Calculated properties

* TiZrHf2S8 [P-42m, #111]: MACE-MPA-0 (machine-learned potential) cell volume V 242.3 Å³, number of atoms in the cell 12, volume per atom 20.19 Å³
* CdZr2C [P63/mmc, #194]: r2SCAN+SOC cell volume V 146.8 Å³, number of atoms in the cell 8
* Nb: r²SCAN cell volume V (2 atoms) 35.94 Å³
* InCuO2 [P4mm, #99]: PBE cell volume V (Z = 1) 53.14 Å³
* Pt7Mn [Cmmm, #65]: SevenNet-l3i5 (machine-learned potential) cell volume V 244.8 Å³, number of atoms in the cell 16, volume per atom 15.30 Å³
* fluorite-type Al2Pt [Fm-3m, #225]: PBE cell volume V 210.1 Å³, number of atoms in the cell 12
* Al6Pt4RhIr [I4/mmm, #139]: HSE06 cell volume V 338.7 Å³, number of formula units Z 2
* EuH2S2 [R-3m, #166]: r2SCAN+rVV10 cell volume V (hexagonal axes) 275.1 Å³, number of atoms in the cell 15, volume per atom 18.34 Å³
* CrK3H6 [Fm-3m, #225]: MACE-MPA-0 (machine-learned potential) cell volume V (40 atoms) 602.6 Å³
* TiBr2 [Fm-3m, #225]: PBEsol cell volume V 276.3 Å³, number of atoms in the cell 12
* Cs2HgSn3Se8 [P212121]: MS2 cell volume V (56 atoms) 1980 Å³
* NaCs2AsF6 [Fm-3m, #225]: r²SCAN cell volume V 698.0 Å³, number of formula units Z 4, volume per atom 17.45 Å³